Within r2SCAN+rVV10 shifted to the HSE06 gap, orthorhombic AgTl₂Br₂Cl₂ (space group No. 25) is found to have a computed onset above band gap of 0.13 eV, an onset of direct absorption at 10 per μm of 1.07 eV, a direct absorption at 589 nm of 7.6 per μm and an efficiency of an ideal solar cell 0.5 μm thick by direct absorption of 25.4 %.
The (010) surface of alpha-V₂Mg₂O₇ (space group No. 14) was studied in r2SCAN+rVV10, where its surface energy equals 0.8 J/m2.
Within r2SCAN shifted to the HSE06 gap, monoclinic Bi₂O₆S (space group No. 15) is found to have a refractive index at long wavelengths of 2.16, an electronic permittivity of 4.65, a refractive index at 589 nm of 2.22, a birefringence at long wavelengths of 0.085, a birefringence at 589 nm of 0.095 and a Abbe number of 26.
Within r²SCAN, orthorhombic Al₂PtZr (space group No. 63) is found to have a field gradient Vzz (Zr) of -6.64 ×10²¹ V/m², a field gradient's asymmetry (Zr) of 0.66, a quadrupole coupling size (Zr) of 28.3 MHz, a highest NQR line (Zr) of 7.91 MHz, a field gradient Vzz (Al) of 1.23 ×10²¹ V/m² and a field gradient's asymmetry (Al) of 0.04.
Within r²SCAN, CaAg3In2 (space group C2/m) is found to have a mean Bader basin volume (Ca) of 15.0 Å³, a mean Bader basin volume (Ag) of 22.5 Å³ and a mean Bader basin volume (In) of 24.6 Å³.
Within r2SCAN + spin-orbit coupling, positive charge carriers (holes) in alpha-AlF₃ (space group No. 167) (remark: The holes are so heavy that they may hop rather than move in bands, which the calculation assumes) is found to have a Seebeck coefficient at 900 K (doping 1e+18 per cm³) of 919 μV/K, a Seebeck coefficient at 900 K (doping 1e+19 per cm³) of 721 μV/K, a Seebeck coefficient at 900 K (doping 1e+20 per cm³) of 522 μV/K and a Seebeck coefficient at 900 K (doping 1e+21 per cm³) of 324 μV/K.
tetragonal Zn₃Pt₁₂Co (space group No. 123) was studied in r²SCAN, where its mean Bader basin volume (Co) equals 9.7 Å³, its mean Bader basin volume (Pt) equals 16.4 Å³ and its mean Bader basin volume (Zn) equals 9.7 Å³.
Within PBEsol+SOC, rhombohedral Sc₃As₂ (space group No. 166) is found to have a density of states within about 0.2 eV of the Fermi level of 0.861 states/eV per atom.
Within r²SCAN, orthorhombic GaAg₂Ca₆ (space group No. 69) is found to have a daylight through a 10 nm film of 59 %, a width of hyperbolic range of 0.00 eV and a mean interband ε2 from 800 to 2500 nm of 35.
H at an interstitial site (Hᵢ) in M-type TaLuO₄ (space group No. 15) was studied in DD-RSH-CAM, where its transition level above valence band (+1/-1) equals 4.95 eV and its transition level below conduction band (+1/-1) equals 1.99 eV.
Electron carriers in cubic ZnO₂ (space group No. 205) was studied in HSE06 + spin-orbit coupling, where its Seebeck coefficient at 900 K (doping 1e+18 per cm³) equals -837 μV/K, its Seebeck coefficient at 900 K (doping 1e+19 per cm³) equals -639 μV/K, its Seebeck coefficient at 900 K (doping 1e+20 per cm³) equals -440 μV/K and its Seebeck coefficient at 900 K (doping 1e+21 per cm³) equals -240 μV/K.
Within r²SCAN, Ir-193 Moessbauer spectrometry of cubic PtIrZrSc (space group No. 216) is found to have an isomer shift against Ir metal (Ir) of 1.82 mm/s and a quadrupole splitting (Ir) of 0.00 mm/s.
Within r2SCAN+rVV10, monoclinic Bi₄Sc₃Ca₂ (space group No. 14) is found to have an elastic constant (C11) of 91.6 GPa, an elastic constant (C12) of 35.7 GPa, an elastic constant (C13) of 35.6 GPa, an elastic constant (C22) of 96.9 GPa, an elastic constant (C23) of 30.2 GPa and an elastic constant (C33) of 106 GPa.
orthorhombic MnOF (space group No. 74) was studied in HSE, where its sizes of the largest moments within atomic spheres (Mn) equals 3.29 μB.
monoclinic AuAg₂Te₂ (space group No. 12) was studied in r2SCAN+rVV10, where its resistivity times mean free path along worst axis equals 170 ×10⁻¹⁶ Ω m².
Within r²SCAN, the (0001) surface of rhombohedral TiHf₃N₄ (space group No. 166) (terminated by a half-occupied layer of Hf, with N, Hf and N beneath) is found to have an outer atoms move out from slab middle (Hf) of -0.19 Å.
Within DFT-LDA, trigonal ZrY₂N₃ (space group No. 164) (pressurized to 12 GPa) is found to have a density of states within about 0.2 eV of the Fermi level of 0.179 states/eV per atom.
Within r²SCAN, trigonal CuLaMgP₂ (space group No. 156) is found to have a lowest optical phonon at the zone centre (negative if imaginary) of 95.89 cm⁻¹, a mean lattice thermal conductivity at 300 K of 2.135 W/(m K), a lattice thermal conductivity across the c axis at 300 K of 2.543 W/(m K), a lattice thermal conductivity along the c axis at 300 K of 1.321 W/(m K) and a mean lattice thermal conductivity at 300 K with a single isotope of each element of 2.157 W/(m K).
tetragonal CuNiP (space group No. 129) was studied in r²SCAN, where its volume equals 12 Å³/atom.
rhombohedral BAl₄P₄As (space group No. 160) was studied in HSE, where its computed smallest direct gap equals 1.505 eV.
hexagonal CdLi₂Si (space group No. 194) was studied in r2SCAN+rVV10, where its formation energy equals -0.2 eV/atom.
Within r2SCAN+rVV10 with HSE06 band edges, Si on Al's site in In3AlAs4 (space group P-43m) (in the growth that favours it most) (remark: further charges may be stable) is found to have a formation energy with Fermi level in mid gap of 0.15 eV.
Within r2SCAN+U, monoclinic ScAu₂NiO₆ (space group No. 15) is found to have a sizes of spin moments (with spin-orbit coupling, Ni) of 1.55 μB and a net spin moment (with spin-orbit coupling) of 1.04 μB per formula unit.
tetragonal Ga₃ZnNi₁₂ (space group No. 123) was studied in r²SCAN, where its mean Bader basin volume (Ni) equals 11.2 Å³, its mean Bader basin volume (Zn) equals 10.4 Å³ and its mean Bader basin volume (Ga) equals 10.9 Å³.